Computed values

Within r²SCAN+rVV10, W3Se2Br12 (C2/m) is found to have an enthalpy of formation of -0.5 eV per atom.